Computed values

Ag3ZrF7 (Cm), holes by r²SCAN + spin-orbit coupling (remark: The holes are so heavy that they may hop rather than move in bands, which the calculation assumes) → Seebeck coefficient α for a doping density of 1e+18/cm³ at 900 K 868 μV K⁻¹, Seebeck coefficient α for a doping density of 1e+19/cm³ at 900 K 670 μV K⁻¹, Seebeck coefficient α for a doping density of 1e+20/cm³ at 900 K 472 μV K⁻¹, Seebeck coefficient α for a doping density of 1e+21/cm³ at 900 K 272 μV K⁻¹
BaCaMgP2 (Cmc21), holes by r²SCAN + spin-orbit coupling (remark: The undoped crystal's own electrons and holes change the coefficient by 10 μV/K or more up to 10¹⁸ per cm³ at 900 K, and the second set's often at heavier doping and lower temperature too. Those values hang on the gap, and on giving electrons and holes the same relaxation time. r2SCAN usually makes a gap too narrow. HSE06 gives these bands a gap of 1.38 eV) → Seebeck coefficient α for a doping density of 1e+18/cm³ at 900 K 609 μV K⁻¹, Seebeck coefficient α for a doping density of 1e+19/cm³ at 900 K 430 μV K⁻¹, Seebeck coefficient α for a doping density of 1e+20/cm³ at 900 K 243 μV K⁻¹, Seebeck coefficient α for a doping density of 1e+21/cm³ at 900 K 100 μV K⁻¹
Sr2InTaO6 (C2/m), holes by HSE06 + spin-orbit coupling → Seebeck coefficient α for a doping density of 1e+18/cm³ at 900 K 875 μV K⁻¹, Seebeck coefficient α for a doping density of 1e+19/cm³ at 900 K 677 μV K⁻¹, Seebeck coefficient α for a doping density of 1e+20/cm³ at 900 K 479 μV K⁻¹, Seebeck coefficient α for a doping density of 1e+21/cm³ at 900 K 282 μV K⁻¹
Zn3Al2SeS5 (R3), electrons as charge carriers by r²SCAN + spin-orbit coupling → Seebeck coefficient α for a doping density of 1e+18/cm³ at 900 K -488 μV K⁻¹, Seebeck coefficient α for a doping density of 1e+19/cm³ at 900 K -298 μV K⁻¹, Seebeck coefficient α for a doping density of 1e+20/cm³ at 900 K -169 μV K⁻¹
Zr2Pd2InSb (I-42d), holes by HSE06 + spin-orbit coupling → Seebeck coefficient α for a doping density of 1e+18/cm³ at 900 K -145 μV K⁻¹, Seebeck coefficient α for a doping density of 1e+19/cm³ at 900 K 204 μV K⁻¹, Seebeck coefficient α for a doping density of 1e+20/cm³ at 900 K 344 μV K⁻¹, Seebeck coefficient α for a doping density of 1e+21/cm³ at 900 K 166 μV K⁻¹
YCu4In (F-43m), electrons as charge carriers by HSE06 + spin-orbit coupling → Seebeck coefficient α for a doping density of 1e+18/cm³ at 900 K 18 μV K⁻¹, Seebeck coefficient α for a doping density of 1e+19/cm³ at 900 K 12 μV K⁻¹, Seebeck coefficient α for a doping density of 1e+20/cm³ at 900 K -40 μV K⁻¹
Ba4Sn3O10 (I4/mmm), electrons as charge carriers by HSE06 + spin-orbit coupling → Seebeck coefficient α for a doping density of 1e+18/cm³ at 900 K -506 μV K⁻¹, Seebeck coefficient α for a doping density of 1e+19/cm³ at 900 K -309 μV K⁻¹, Seebeck coefficient α for a doping density of 1e+20/cm³ at 900 K -126 μV K⁻¹
ZnInGaSe2S2 (P1), electrons by r²SCAN + spin-orbit coupling → Seebeck coefficient α for a doping density of 1e+18/cm³ at 900 K -439 μV K⁻¹, Seebeck coefficient α for a doping density of 1e+19/cm³ at 900 K -247 μV K⁻¹, Seebeck coefficient α for a doping density of 1e+20/cm³ at 900 K -98 μV K⁻¹
La2Zr2O5Se2 (I4/mmm), holes by r²SCAN + spin-orbit coupling → Seebeck coefficient α for a doping density of 1e+18/cm³ at 900 K 605 μV K⁻¹, Seebeck coefficient α for a doping density of 1e+19/cm³ at 900 K 407 μV K⁻¹, Seebeck coefficient α for a doping density of 1e+20/cm³ at 900 K 219 μV K⁻¹, Seebeck coefficient α for a doping density of 1e+21/cm³ at 900 K 99 μV K⁻¹
double perovskite Ba2HoNbO6, holes by HSE06 → Seebeck coefficient α for a doping density of 1e+18/cm³ at 900 K 851 μV K⁻¹, Seebeck coefficient α for a doping density of 1e+19/cm³ at 900 K 653 μV K⁻¹, Seebeck coefficient α for a doping density of 1e+20/cm³ at 900 K 455 μV K⁻¹, Seebeck coefficient α for a doping density of 1e+21/cm³ at 900 K 257 μV K⁻¹
PdSe (P42/m), electrons as charge carriers by HSE06 + spin-orbit coupling → Seebeck coefficient α for a doping density of 1e+18/cm³ at 900 K -114 μV K⁻¹, Seebeck coefficient α for a doping density of 1e+19/cm³ at 900 K -145 μV K⁻¹, Seebeck coefficient α for a doping density of 1e+20/cm³ at 900 K -135 μV K⁻¹
BiSiSe3 (R-3), holes by r²SCAN + spin-orbit coupling (remark: The undoped crystal's own electrons and holes change the coefficient by 10 μV/K or more up to 10¹⁸ per cm³ at 600 K and up to 10¹⁹ at 900 K, and the second set's often at heavier doping and lower temperature too. Those values hang on the gap, and on giving electrons and holes the same relaxation time. r2SCAN usually makes a gap too narrow. HSE06 gives these bands a gap of 0.72 eV) → Seebeck coefficient α for a doping density of 1e+18/cm³ at 900 K 103 μV K⁻¹, Seebeck coefficient α for a doping density of 1e+19/cm³ at 900 K 358 μV K⁻¹, Seebeck coefficient α for a doping density of 1e+20/cm³ at 900 K 206 μV K⁻¹, Seebeck coefficient α for a doping density of 1e+21/cm³ at 900 K 79 μV K⁻¹